Computed values

When Sr₉As₄S₁₅ [R3m] is calculated with r2SCAN and r2SCAN+rVV10, the high-frequency dielectric constant ε_∞ is 5.09, the ε_0 − ε_∞ is 5.05, the refractive index (RI) is 2.26, the birefringence Δn is 0.027, the reflectance R (hν < E_g) is 0.149 and the α_e is 98.9 Å³ per formula unit.

We ran r2SCAN+rVV10 on the (011̄20) surface plane of CdAl₄Sb₄S [R3m] (top layer Al₄Sb₄, then CdS and, on the other side, top layer CdS, then Al₄Sb₄) and found that its average surface energy of the two slab faces is 0.73 J/m2 and its mean surface stress (f_xx + f_yy)/2 (tension positive) is 0.6 N/m.

We ran DFT-r2SCAN on Sc₁₂NiIn₃ [P4/mmm] and found that its Sc 3d PDOS at E_F (states/eV/Sc atom) is 0.89, its Ni 3d PDOS at E_F (states/eV/Ni atom) is 0.54, its In 5s PDOS at E_F (states/eV/In atom) is 0.006 and its In 5p PDOS at E_F (states/eV/In atom) is 0.24.

When V(110)/monolayer phosphorene is calculated with r2SCAN+rVV10 with HSE06 band edges (remark: the sheet didn't stay whole; this method failed a lab check: a barrier's change between two contacts, against spectra), the φ_Bn is 0.803 eV and the φ_Bp is 0.715 eV.

When BaZnSn [P6₃/mmc] is calculated with DFT-r2SCAN, the absolute value of the nuclear quadrupole coupling constant of zinc is 28.7 MHz, the highest nuclear quadrupole resonance frequency of zinc is 8.62 MHz, the EFG tensor eigenvalue V_zz for Sn is -7.46 ×10²¹ V/m² and the electric field gradient asymmetry η at the tin nucleus is 0.00.

We ran r2SCAN+rVV10 on I4/mmm Gd₂BiO₂(001) deposited on Fm3̄m LiF(100) (remark: this method failed a lab check: work of separation) and found that its separation work is 0.222 J/m2.

When a largely disordered Y₃Ti/a-ZrO₂ gate stack, with 7 interfacial O atoms per nm² is calculated with r2SCAN with HSE06 band edges (remark: a learned potential made the glass; doubtful), the φ_Bp is 4.394 eV.

When MnAuZn₆ [P4/mmm] (ferromagnetic (110) planes stacked antiferromagnetically) is calculated with DFT-r2SCAN (remark: doubtful: it includes the strain energy of another functional's geometry), the energy relative to the FM-initialized state is -25.08 meV per Mn atom.

We ran HSE06 with spin–orbit coupling on conduction electrons in Ba₃SnP₃ [P2₁/c] and found that its thermoelectric power at 300 K and a carrier density of 1e+18 cm⁻³ is -527 uV/K, its thermoelectric power at 300 K and a carrier density of 1e+19 cm⁻³ is -331 uV/K, its thermoelectric power at 300 K and a carrier density of 1e+20 cm⁻³ is -154 uV/K and its thermoelectric power at 300 K and a carrier density of 1e+21 cm⁻³ is -47 uV/K.

We ran DFT-r2SCAN on Zr₂Ni₃Si₄ [Cmce] and found that its volume-normalized absorption cross section of a small nanosphere in water (400–700 nm) is 13 μm²/μm³ and its volume-normalized absorption cross section of a small nanosphere in water (700–1350 nm) is 5.0 μm²/μm³.

When F on O's site in SrVO2(SeO3)F [Pbca] (site 8c at 0.05 0.02 0.37, in the growth that favours it most) is calculated with r2SCAN with HSE06 band edges, the defect formation energy at the valence band maximum (q = +1) is -2.01 eV, the defect formation energy at the valence band maximum (q = 0) is 0.09 eV and the defect formation energy at the valence band maximum (q = -1) is 4.72 eV.

We ran DFT-HSE06 on NaSrPu₂Te₄ [P2/m] and found that its calculated single-spin-channel band gap is 2.39 eV.

We ran r2SCAN with spin–orbit coupling on conduction electrons in C₈H₈CaO₈ [P1̄] and found that its thermoelectric power at 900 K and a carrier density of 1e+18 cm⁻³ is -719 uV/K, its thermoelectric power at 900 K and a carrier density of 1e+19 cm⁻³ is -521 uV/K, its thermoelectric power at 900 K and a carrier density of 1e+20 cm⁻³ is -324 uV/K and its thermoelectric power at 900 K and a carrier density of 1e+21 cm⁻³ is -137 uV/K.

When B substituting for C next to interstitial F (B(C)–Fᵢ) in 4H-silicon carbide [P6₃mc] is calculated with DFT-HSE06, the binding energy of the complex for Fermi energy at mid-gap (positive = bound) is 0.73 eV, the binding energy of the complex for Fermi energy at the conduction band edge (positive = bound) is -0.51 eV and the binding energy of the complex for neutral pair from neutral constituents (positive = bound) is 3.27 eV.

We ran r2SCAN+U on CuAlSiO₄ [R3] and found that its calculated density is 3.61 g/cm3 and its energy relative to the most stable decomposition products is 72 meV atom⁻¹.

When Sc₂Ni₉Ga [P4/mmm] is calculated with DFT-r2SCAN (remark: doubtful), the E_f is -0.34 eV per atom.